Computed values

At the r²SCAN level, transjordanite (dinickel phosphide) shows a combined compliance S11 + S12 (0 K) of 3.56 1/TPa, an elastic compliance constant s13 at T = 0 K of -2.17 1/TPa and an elastic compliance constant s33 at T = 0 K of 6.54 1/TPa.

At the PBE0 level, the vacancy-vacancy pair (Va(O)–Va(Zr)) in ordered Hf₀.₅Zr₀.₅O₂ in Pc (ordered mixed crystal) (remark: the host may rearrange around v_O–v_Zr(+1); the host may rearrange around v_O–v_Zr(0)) shows a donor level (+1/0) above Ev of 1.74 eV.

According to PBEsol+DMFT, a neutral vacant O site (Va(O)) (site 1 of 4) in σ-nickel(II) pyrophosphate (supercell of 44 atoms) (remark: not the ground state) has a maximum long-time d-shell magnetic moment in the paramagnetic phase of 1.904 μ_B and an instantaneous d-shell moment (maximum over sites) of 1.930 μ_B.

At the r²SCAN level, Cs₂RbAu₃ in P4/mmm shows an in-plane (ab) hole effective mass of 0.23 m0 and a mh* (∥ c) of 0.21 m0.